Computed values

Ga2Ti7O6 (40-1) (C2/m)
functional: DFT (r2SCAN)
remark: on (40−1), C next to Ti, H to Ga and Ti
energy of dissociatively adsorbed CH4 with adjacent fragments, using the r²SCAN functional: 0.04 eV

chalcopyrite MgSiAs2 (102)
functional: DFT (r2SCAN)
remark: on (102), C next to Si, H to As
energy of dissociatively adsorbed CH4 with adjacent fragments, using the r²SCAN functional: -0.46 eV